Simulation summary

| crystal | symmetry | method | result | lab value |
|---|---|---|---|---|
| orthorhombic CdNaAsO4 | Pnma, No. 62 | r2SCAN shifted to the HSE06 gap | zero-frequency electronic refractive index 1.73; optical dielectric constant 3.00; RI at 589 nm 1.76; static electronic birefringence 0.019; Δn at 589 nm 0.017; νd 40 | - |
| SrCo(SO4)2 | R-3 | r2SCAN+U shifted to the HSE06 gap | zero-frequency electronic refractive index 1.70; optical dielectric constant 2.88; RI at 589 nm 1.71; static electronic birefringence 0.018; Δn at 589 nm 0.018; νd 70 | - |
| tetragonal MnSrF4 | I4/mcm, No. 140 | r2SCAN+U shifted to the HSE06 gap | zero-frequency electronic refractive index 1.49; optical dielectric constant 2.21; RI at 589 nm 1.50; static electronic birefringence 0.002; Δn at 589 nm 0.002; νd 83 | - |
| monoclinic VAgP2O7 | P2_1/c, No. 14 | r2SCAN+U shifted to the HSE06 gap | zero-frequency electronic refractive index 1.77; optical dielectric constant 3.12; RI at 589 nm 1.79; static electronic birefringence 0.034; Δn at 589 nm 0.041; νd 34 | - |
| orthorhombic Li2OHI | Pnma, No. 62 | r2SCAN shifted to the HSE06 gap | zero-frequency electronic refractive index 1.68; optical dielectric constant 2.81; RI at 589 nm 1.71; static electronic birefringence 0.050; Δn at 589 nm 0.053; νd 31 | - |
| B2 sodium hydride | - | r2SCAN shifted to the HSE06 gap | zero-frequency electronic refractive index 1.71; optical dielectric constant 2.91; RI at 589 nm 1.75; direct-transition absorption onset at α = 1 × 10⁴ cm⁻¹ 5.72 eV; calculated absorption onset energy minus bandgap 3.84 eV; direct-transition absorption onset at α = 10 × 10⁴ cm⁻¹ 5.73 eV | NaH (Fm-3m): refractive index = 1.47 (at 589 nm, 298 K) |
| monoclinic CuYCaSe3 | P2_1/m, No. 11 | r2SCAN shifted to the HSE06 gap | zero-frequency electronic refractive index 2.56; optical dielectric constant 6.53; RI at 589 nm 2.79; static electronic birefringence 0.067; Δn at 589 nm 0.110; direct-transition absorption onset at α = 1 × 10⁴ cm⁻¹ 2.28 eV | - |
| tetragonal N2H8MnCl6 | I4/m, No. 87 | r2SCAN+U+rVV10 shifted to the HSE06 gap | zero-frequency electronic refractive index 2.01; optical dielectric constant 4.03; RI at 589 nm 2.25; static electronic birefringence 0.023; Δn at 589 nm 0.002; direct-transition absorption onset at α = 1 × 10⁴ cm⁻¹ 2.39 eV | - |
| monoclinic Cd2SiF8 | C2/m, No. 12 | r2SCAN shifted to the HSE06 gap | zero-frequency electronic refractive index 1.49; optical dielectric constant 2.21; RI at 589 nm 1.49; static electronic birefringence 0.027; Δn at 589 nm 0.029; νd 87 | - |
| tetragonal Sn2CdBeAs4 | I-42m, No. 121 | r2SCAN+rVV10 shifted to the HSE06 gap | zero-frequency electronic refractive index 3.54; optical dielectric constant 12.6; RI at 589 nm 4.25; static electronic birefringence 0.039; Δn at 589 nm 0.312; direct-transition absorption onset at α = 1 × 10⁴ cm⁻¹ 0.75 eV | - |
| cubic NpPa3Tl4O12 | Im-3m, No. 229 | r2SCAN shifted to the HSE06 gap | zero-frequency electronic refractive index 2.19; optical dielectric constant 4.81; RI at 589 nm 2.25; νd 31; direct-transition absorption onset at α = 1 × 10⁴ cm⁻¹ 4.41 eV; calculated absorption onset energy minus bandgap 1.24 eV | - |
| orthorhombic ordered W0.5Mo0.5Se2 | Cmm2, No. 35 | r2SCAN+rVV10 shifted to the HSE06 gap | zero-frequency electronic refractive index 3.48; optical dielectric constant 12.1; RI at 589 nm 4.24; static electronic birefringence 0.734; Δn at 589 nm 1.430; direct-transition absorption onset at α = 1 × 10⁴ cm⁻¹ 1.90 eV | - |